Computed values

compound; space group; functional; result
Ga2CO; P3m1, trigonal; DFT-r2SCAN; unit cell volume (4 atoms) 49.28 Å³
HgZn2S2Te; Imm2, orthorhombic; DFT-r2SCAN; "unit cell volume 290.0 Å³; number of atoms in the cell 12"